Computed values

According to r²SCAN with HSE06 band edges, Mg vacancy in MgTeO4 (P2/c) (in equilibrium with the phases into which the crystal would decompose) (remark: further charges may be stable) has a formation energy in the +3 charge state with the Fermi level at the valence band maximum of 3.17 eV, a formation energy in the +2 charge state with the Fermi level at the valence band maximum of 3.60 eV, a formation energy in the +1 charge state with the Fermi level at the valence band maximum of 4.62 eV, a formation energy in the -1 charge state with the Fermi level at the valence band maximum of 6.36 eV and a formation energy in the -2 charge state with the Fermi level at the valence band maximum of 8.38 eV. According to r2SCAN, Mo2RbCs3O8 (P-3m1, No. 164) has a principal EFG component Vzz at the Rb site of -5.55 ×10²¹ V/m², a η of the EFG at Rb of 0.00, a Rb quadrupolar coupling magnitude of 17.9 MHz, a max. NQR freq. (Rb) of 8.95 MHz, a principal EFG component Vzz at the Mo site of -2.96 ×10²¹ V/m² and a η of the EFG at Mo of 0.00. At the r²SCAN+rVV10 level, Cu2O(SeO3)2 (Pba2) shows an electron effective mass along [010] of 0.90 m0, a me* along a of 1.4 m0 and an electron effective mass along [001] of 6.6 m0. At the r²SCAN+U level, CrAl2Li3O6 (C2/m, No. 12) shows a max. atomic moment of 2.42 μB, a saturation magnetization of 0.00 T and a magnetic energy difference ΔE = E_other − EFM (lowest-energy other order) of -2 meV per magnetic atom. At the SevenNet-0 (machine-learned potential) level, Ti2Sr2P2OF2 (I4/mmm, No. 139) shows a C44 of 39.52 GPa, a Poisson's ratio from the Hill-averaged bulk and shear moduli of 0.298, a polycrystalline longitudinal elastic wave velocity vl of 5.642 km s⁻¹, a vt (polycrystal) of 3.024 km s⁻¹ and a θD^el of 395.0 K. At the r²SCAN+rVV10 level, ThBa3Se7 (Imm2, No. 44) (temp. 600 K) shows a lattice thermal conductivity along the a axis within a single 100 nm grain of 0.79 W m⁻¹ K⁻¹, a lattice thermal conductivity κL of an individual 100 nm crystallite along the b axis of 0.68 W m⁻¹ K⁻¹ and an intragrain lattice thermal conductivity along c for a grain size of 100 nm of 0.59 W m⁻¹ K⁻¹. According to r2SCAN, ZnCr4C2P (P-6m2, No. 187) has a modulus of rigidity of 70.9 GPa, an elastic modulus (E) of 178 GPa, a Poisson's coefficient ν of 0.26, a mass density of 5.91 g/cm3, a B of 122 GPa and a universal anisotropy index A^U of 0.55. According to r2SCAN, Ga2CuPd3 (Ibam, No. 72) has a closest Pd–Ga contact distance of 2.47 Å and a closest Pd–Cu contact distance of 2.56 Å.